Computed values

1. CaMnPb [P4/nmm]: PET-OMat-S (machine-learned potential) (remark: not the ground state) unit-cell volume 157.4 Å³, number of formula units Z 2
2. TaCoNi2 [P4/mmm]: r2SCAN meta-GGA unit-cell volume (Z = 1) 47.44 Å³, volume per atom 11.86 Å³